Calculated properties

PdBaKH3 (space group P6_3/mmc, no. 194)
functional: GGA-PBE
calculated energy gap: 1.38 eV